Simulation summary

We ran PBEsol on In2AlAs3 [P-3m1, No. 164] and found that its conventional cell volume is 126.5 Å³, its number of formula units Z is 1 and its volume per atom is 21.09 Å³. We ran r²SCAN on LaMg4Cu2 [Cmmm, No. 65] and found that its unit-cell volume is 302.4 Å³, its number of atoms in the cell is 14 and its volume per atom is 21.60 Å³. We ran MACE-MPA-0 (machine-learned potential) on Co2PtAl3 [Cmmm, No. 65] (remark: doubtful: it relaxed to a cell whose proportions differ from the given one's by over 8%) and found that its cell volume is 151.8 Å³ and its number of atoms in the cell is 12. When YWN3 [Pmc2_1, No. 26] is calculated with r²SCAN, the unit-cell volume (10 atoms) is 129.9 Å³. We ran r2SCAN+rVV10 on MgZrTe3 [R-3, No. 148] and found that its cell volume (hexagonal axes, 30 atoms) is 899.4 Å³. We ran PBEsol on antiferrodistortive strontium titanium oxide and found that its unit cell volume (20 atoms) is 238.5 Å³. When Sn2ZnO3 [C2/m, No. 12] is calculated with r²SCAN, the unit cell volume is 389.4 Å³ and the number of formula units Z is 4. When NbW2Si6 [C222, No. 21] is calculated with PET-MAD-S 1.6 (machine-learned potential), the volume of the unit cell (18 atoms) is 245.2 Å³.